Calculated properties

optB86b-vdW predicts that η-MgZn2 in P63/mmc has a unit cell volume of 195.6 Å³ and a number of formula units Z of 4.
r2SCAN meta-GGA predicts that La2Ir2Au in P2/m has a cell volume of 117.9 Å³ and a number of formula units Z of 1.
AM05 gives LaAu2Hg2 in I4/mmm a volume of the unit cell (10 atoms) of 223.3 Å³ and a volume per atom of 22.33 Å³.
PET-OMAD-S (machine-learned potential) gives CuAg3Sn2S4Se2 in P1 a unit cell volume of 282.3 Å³ and a number of atoms in the cell of 12.